{"compound": "SrLi4As2", "space_group": "R-3m", "method": "r²SCAN", "calculated density [g cm⁻³]": 3.28, "energy relative to the most stable decomposition products [meV atom⁻¹]": -12, "cohesive energy per atom [eV atom⁻¹]": 2.98}
{"compound": "SnBr2", "space_group": "P-3m1", "method": "r2SCAN+rVV10", "atomic volume [Å3/atom]": 34}
{"compound": "RbCuMnI4", "space_group": "I-4", "method": "r2SCAN+U", "calculated density [g cm⁻³]": 3.92}
{"compound": "TlI", "space_group": "I-43m", "method": "r²SCAN", "net spin moment [Bohr magnetons per atom]": 0.0}
{"compound": "LiZnP", "space_group": "F-43m", "method": "r2SCAN+rVV10", "formation energy per atom [eV atom⁻¹]": -0.6}
{"compound": "ScNaF4", "space_group": "I4_1/a", "method": "r²SCAN", "calculated density [g cm⁻³]": 3.40, "cohesive energy per atom [eV atom⁻¹]": 5.24}
{"compound": "Al2La3Ge2", "space_group": "Immm", "method": "GGA-PBE", "net spin moment [Bohr magnetons per atom]": 0.0}
{"compound": "CSi3", "space_group": "P-4m2", "method": "GGA-PBEsol", "atomic volume [Å3/atom]": 15}
{"compound": "InNiY", "space_group": "P-62m", "method": "r²SCAN", "B_0 [GPa]": 93}
{"compound": "MnCrWO6", "space_group": "C2", "method": "r2SCAN+U", "maximum local moment m_max [Bohr magnetons]": 3.33, "J_s [T]": 0.00, "magnetic energy difference ΔE = E_other − E_FM (lowest-energy other order) [meV per magnetic atom]": -9.1}
{"compound": "Au2Mg2Ba3Te2", "space_group": "R-3m", "method": "r2SCAN+rVV10", "calculated density [g cm⁻³]": 5.95, "energy relative to the most stable decomposition products [meV atom⁻¹]": 107, "cohesive energy per atom [eV atom⁻¹]": 3.72, "density of states at the Fermi level [per eV per atom]": 0.11}
{"compound": "BN", "space_group": "F-43m", "method": "PET-OMat-S (machine-learned potential)", "Tr(κ_L)/3 at 300 K [W/(m·K)]": 747.7, "directionally averaged lattice thermal conductivity at 300 K without isotope scattering [W/(m·K)]": 1549, "observed": "thermal conductivity = 7.4 W/(cm K) (zincblende)"}
{"compound": "hcp Rb", "space_group": "P63/mmc", "method": "GGA-PBEsol", "B_0 [GPa]": 3, "observed": "Rb (Im-3m): bulk modulus = 2.61 GPa (isothermal, diamond anvil cell XRD)"}
{"compound": "NaLi3S2O8", "space_group": "P2", "method": "DD-r2SCANH", "theoretical E_gap [eV]": 10.8}
{"compound": "Bi2LaLi", "space_group": "P4/nmm", "method": "r²SCAN", "atomic volume [Å3/atom]": 29}
{"compound": "SnPd2Ca5", "space_group": "I4/mcm", "method": "r²SCAN", "calculated density [g cm⁻³]": 3.94, "energy relative to the most stable decomposition products [meV atom⁻¹]": 6, "cohesive energy per atom [eV atom⁻¹]": 3.40, "density of states at the Fermi level [per eV per atom]": 0.55}
{"compound": "Si2GeSn", "space_group": "P-4m2", "system": "-1% biaxial strain in the (001) plane", "method": "r²SCAN", "atomic volume [Å3/atom]": 24}
{"compound": "2H beta-GaSe", "system": "free-standing 2D crystal, 2 layers", "method": "LDA", "VBM depth below vacuum [eV]": 5.7, "observed": "GaSe (phase not stated): surface ionisation energy = 5.4 eV"}
{"compound": "Pt3Se4Te2", "space_group": "P3m1", "system": "free-standing 2D crystal, 1 layer", "method": "PBE+D3(BJ)", "energy of cleavage [J/m2]": 0.8}
{"compound": "AlSrSiH", "space_group": "P3m1", "method": "r²SCAN", "calculated density [g cm⁻³]": 3.12, "energy relative to the most stable decomposition products [meV atom⁻¹]": -54, "cohesive energy per atom [eV atom⁻¹]": 3.63}
{"compound": "GeS", "system": "free-standing 2D crystal, -1.5% biaxial strain in its plane", "method": "GGA-PBE", "lowest ω_opt(Γ) (< 0 if imaginary) [cm^-1]": 83.19}
{"compound": "Pb2Cs2Si4O11", "space_group": "Fmm2", "method": "r²SCAN", "formation energy per atom [eV atom⁻¹]": -2.5}
{"compound": "MgMnTi2O6", "space_group": "R3", "method": "PBEsol+DMFT at 600 K", "magnetic-ion character at the poorer band edge in DMFT, set to 0 if gapless or if a wide band determines the gap [%]": 0.0, "DMFT average long-lived local moment per Mn atom [Bohr magnetons]": 4.8}
{"compound": "RbTaWO6", "space_group": "Imma", "method": "r2SCAN+rVV10", "calculated density [g cm⁻³]": 6.58, "energy relative to the most stable decomposition products [meV atom⁻¹]": 9, "cohesive energy per atom [eV atom⁻¹]": 6.57}